* alpha-NaFeO2 in R-3m, transition: Néel: PBE force theorem Curie–Weiss temperature from the magnetic force theorem -1758 K